First-principles data

r2SCAN shifted to the HSE06 gap run on trigonal IrKIO6 (space group P312) finished: refractive index extrapolated to infinite wavelength = 2.18, ε_inf = 4.75, index of refraction n for 589 nm light = 1.99, Δn (long-wavelength limit) = 0.517, 589 nm birefringence = 0.424, direct absorption onset at α = 1 μm⁻¹ = 1.66 eV
r2SCAN run on cubic W4ZrHf (space group F-43m) finished: E_f = -0.15 eV atom⁻¹
r2SCAN+rVV10 run on monoclinic HgCu2SiTe2Se2 (space group C2) finished: computed smallest valence-to-conduction band separation at the same k-point = 0.23 eV, bandgap calculated with spin–orbit coupling (SOC) = 0.17 eV
r2SCAN run on tetragonal Co4Ni (space group I4/m) finished: density of states within about 0.4 eV of the Fermi energy = 0.899 states/eV per atom, spin polarisation of the electronic states near the Fermi level = -69.43 %, max. Γ phonon freq. (computed cell) = 267.7 cm^-1, largest single-site spin moment (m_max) = 1.936 μB